According to HSE06, orthorhombic CaMgGeO4 (space group Pnma, orthorhombic) has a unit cell volume (Z = 4) of 359.5 Å³ and a volume per atom of 12.84 Å³.

According to r²SCAN, tetragonal Ag2Al (space group P4/nmm, tetragonal) has a cell volume (Z = 2) of 100.7 Å³ and a volume per atom of 16.79 Å³.

According to rVV10, trigonal Ga5B3N7As (space group P3m1, trigonal) has a volume of the conventional unit cell (16 atoms) of 177.5 Å³.

According to vdW-DF2, monoclinic Pb2Sn2SeS2Te (space group Cm, monoclinic) has a volume of the unit cell of 523.7 Å³, a number of formula units Z of 2 and a volume per atom of 32.73 Å³.

According to GGA-PBE, MgHgZn2S4 (space group P3m1) has a unit-cell volume of 180.1 Å³ and a number of atoms in the cell of 8.

At the PET-OMAD-S (machine-learned potential) level, GeSi3O8 (space group P3) shows a unit-cell volume (12 atoms) of 195.8 Å³.

At the HSE12 level, PbSi4C3Ge2 (space group Cm) shows a volume of the unit cell (20 atoms) of 302.9 Å³.

At the HSE06 level, rhombohedral Li7NbO6 (space group R3, rhombohedral) shows a cell volume V (hexagonal axes) of 382.2 Å³ and a number of formula units Z of 3.

At the PET-MAD-S 1.6 (machine-learned potential) level, Li2InAlSe4 (space group I-4) shows a unit cell volume (16 atoms) of 396.0 Å³.

According to SevenNet-0 (machine-learned potential), hexagonal Y3RhAl3Sn2 (space group P-62m, hexagonal) has a unit-cell volume of 198.4 Å³, a number of formula units Z of 1 and a volume per atom of 22.04 Å³.

At the r²SCAN level, triclinic CaCuNiTe3 (space group P1, triclinic) shows a volume of the conventional unit cell of 1763 Å³, a number of formula units Z of 12 and a volume per atom of 24.49 Å³.

According to HSE06, trigonal Co3Ag4Cu5 (space group P3m1, trigonal) has a volume of the conventional unit cell (Z = 1) of 171.5 Å³.

According to GGA-PBE, tetragonal Ba2TmNbO6 (space group I4/m, tetragonal) has a cell volume V of 301.4 Å³ and a number of formula units Z of 2.

At the r²SCAN level, Sc23TaSe24S24 (space group P1) shows a unit cell volume of 1525 Å³, a number of atoms in the cell of 72 and a volume per atom of 21.18 Å³.

According to SevenNet-0 (machine-learned potential), HfSi2C3 (space group P63mc) has a conventional cell volume (12 atoms) of 145.4 Å³.

At the r²SCAN level, monoclinic Sr2Mo3O8 (space group C2/m, monoclinic) shows a volume of the unit cell of 346.2 Å³, a number of formula units Z of 2 and a volume per atom of 13.31 Å³.

At the BEEF-vdW level, Ir5LiAl4 (space group P4/mmm) shows a cell volume V of 135.0 Å³, a number of formula units Z of 1 and a volume per atom of 13.50 Å³.

At the PET-OMat-S (machine-learned potential) level, tetragonal KGe2Br5 (space group I4/mcm, tetragonal) shows a unit-cell volume (Z = 4) of 1042 Å³ and a volume per atom of 32.57 Å³.

According to MACE-MPA-0 (machine-learned potential), rhombohedral KRb3SeS4 (space group R3m, rhombohedral) has a unit cell volume (hexagonal axes, 27 atoms) of 948.5 Å³ and a volume per atom of 35.13 Å³.

At the PBE+U level, monoclinic Li5Sn2Mn5O12 (space group C2, monoclinic) shows a volume of the unit cell of 509.3 Å³ and a number of atoms in the cell of 48.

At the r²SCAN level, Ta2Ga (space group I4/mcm) shows a volume of the unit cell of 201.0 Å³, a number of atoms in the cell of 12 and a volume per atom of 16.75 Å³.

At the GGA-PBEsol level, orthorhombic ordered Mg0.6Zn0.4S0.4Te0.6 (space group Imm2, orthorhombic) shows a unit cell volume of 535.0 Å³ and a number of atoms in the cell of 20.

According to r²SCAN, InAl3P3As (space group P3m1) has a volume of the unit cell (8 atoms) of 178.5 Å³.

According to PET-OMat-S (machine-learned potential), CoSi2 (space group C2/m) has a unit cell volume (12 atoms) of 152.4 Å³ and a volume per atom of 12.70 Å³.